crystal & space group & case & theory & remark & result \\
\hline
TbAg2In & Fm-3m & (111) surface, ending in half a plane of In over Ag & r2SCAN & - & surface energy γ 1.3 J m⁻² \\
BaYSi4N7 & No. 186 & - & r2SCAN & - & Fröhlich polaron constant α of conduction electrons 1.23; Eb (electron polaron) 94 meV; m*_pol (electron) 0.61 m0; αh 2.74; hole polaron binding energy 213 meV; mean energy of the longitudinal polar phonons 75 meV \\
non-crystalline La–Al–Hf–O (13.2 at.% La, 12.4 at.% Al, 12 at.% Hf and 62.4 at.% O) & - & - & r2SCAN+rVV10 & a learned potential made the glass & average Born effective charge of Al 2.81 e; average Born effective charge of Hf 4.64 e; average Born effective charge of La 4.11 e; average Born effective charge of O -2.32 e \\
SrIrSbO6 & No. 163 & - & HSE06 & - & computed band gap 1.4 eV \\